First-principles data

Compound; Space group; System; lab value; Theory; Remark; Result
half-Heusler NbFeBi; -; -; -; GGA-PBEsol; -; "hole effective mass (harmonic mean over directions) 0.947 mₑ; G_Hill 62.12 GPa; aggregate Young's modulus Y (VRH) 165.4 GPa; elastic stiffness c11 300.7 GPa; elastic stiffness c12 95.43 GPa"
La2O2Se; P-3m1; +2.25% axial strain in the [0001] direction; -; DFT-LDA; -; hole effective mass (harmonic mean over directions) 0.795 mₑ
scheelite-type AgTcO4; I41/a; 3 GPa; -; GGA-PBEsol; -; hole effective mass (harmonic mean over directions) 2.000 mₑ
cristobalite-like BPO4; -; +3% isotropic strain within the (100) plane; -; GLLB-SC; -; hole effective mass (harmonic mean over directions) 4.286 mₑ
Pb4SSeTe2; Pmm2; +0.8% isotropic strain within the (010) plane; -; mBJ+SOC; -; hole effective mass (harmonic mean over directions) 0.097 mₑ
c-BAs; -; (001) plane strained biaxially by +3%, remaining dimensions unchanged; -; GLLB-SC; -; hole effective mass (harmonic mean over directions) 0.215 mₑ
scandium indium aluminum nitride ScInAlN3; P3m1; -; -; PW91; -; hole effective mass (harmonic mean over directions) 0.688 mₑ
ordered Rb0.25Li0.75I; Pm-3m; -; -; r²SCAN; -; hole effective mass (harmonic mean over directions) 0.805 mₑ
strontium tin zirconium oxide Sr2SnZrO6; I4/m; -; -; GGA-PBEsol; doubtful; hole effective mass (harmonic mean over directions) 2.318 mₑ
gallium aluminum oxide GaAlO3; R3m; (0001) plane strained biaxially by +1%, remaining dimensions unchanged; -; r2SCAN+D3(BJ); -; "hole effective mass (harmonic mean over directions) 0.886 mₑ; ΔE vs. the undeformed cell 2.793 meV per atom; average of the two in-plane principal stresses (tension taken as positive) 4.891 GPa"
Na2GeO3; Cmc21; +1.5% isotropic strain within the (001) plane; -; GLLB-SC; doubtful; hole effective mass (harmonic mean over directions) 3.760 mₑ
ordered GaSe0.5S0.5; -; sheet; -; GLLB-SC; -; hole effective mass (harmonic mean over directions) 3.100 mₑ
indium chloride InCl; Cmcm; -; -; GGA-PBE; -; hole effective mass (harmonic mean over directions) 0.418 mₑ
ZnGeN2; R-3m; -; -; rSCAN; -; hole effective mass (harmonic mean over directions) 0.627 mₑ
HgZnS2; P3m1; -; -; GGA-PBE; -; "hole effective mass (harmonic mean over directions) 0.190 mₑ; G_Hill 21.53 GPa; aggregate Young's modulus Y (VRH) 57.39 GPa; elastic stiffness c11 81.57 GPa; elastic stiffness c12 42.83 GPa"
B1 PbSe; -; +1.2% axial strain in the [001] direction; unstrained PbSe (halite, Fm-3m): hole mass = 0.34 m_e; r²SCAN; -; "hole effective mass (harmonic mean over directions) 0.134 mₑ; ΔE vs. the undeformed cell 1.554 meV per atom; uniaxial stress (tension positive) 1.401 GPa"
yttrium scandium aluminum nitride YScAlN3; P3m1; -; -; WC; doubtful: the gap is so narrow that the bands may be inverted; hole effective mass (harmonic mean over directions) 0.427 mₑ
cubic BaF2; Fm-3m; at 7.5 GPa; -; PBEsol+D3(BJ); doubtful; hole effective mass (harmonic mean over directions) 2.847 mₑ
zinc-blende BeTe; -; +2% axial strain in the [111] direction; -; GGA-PBEsol; -; "hole effective mass (harmonic mean over directions) 0.281 mₑ; G_Hill 40.59 GPa; aggregate Young's modulus Y (VRH) 98.66 GPa; ΔE vs. the undeformed cell 3.017 meV per atom; uniaxial stress (tension positive) 2.323 GPa"
yttrium gallium nitride YGaN2; P-4m2; -0.75% isotropic strain within the (110) plane; -; GGA-PBEsol; -; "hole effective mass (harmonic mean over directions) 1.370 mₑ; G_Hill 32.32 GPa; aggregate Young's modulus Y (VRH) 90.03 GPa; ΔE vs. the undeformed cell 0.618 meV per atom; average of the two in-plane principal stresses (tension taken as positive) -0.897 GPa"
theta-Al2O3; -; +1.5% isotropic strain within the (001) plane; -; GGA-PBE; -; "hole effective mass (harmonic mean over directions) 4.746 mₑ; average of the two in-plane principal stresses (tension taken as positive) 5.783 GPa"
ordered Hf0.5Ti0.5O2; R-3m; -; -; GGA-PBE; -; hole effective mass (harmonic mean over directions) 0.654 mₑ
cubic K3Bi; Fm-3m; -; -; r2SCAN+D3(BJ); -; hole effective mass (harmonic mean over directions) 0.374 mₑ
zircon-type GdVO4; -; (110) plane strained biaxially by +2%, remaining dimensions unchanged; -; LAK; -; "hole effective mass (harmonic mean over directions) 5.197 mₑ; largest local magnetic moment (spin contribution) 6.704 μB"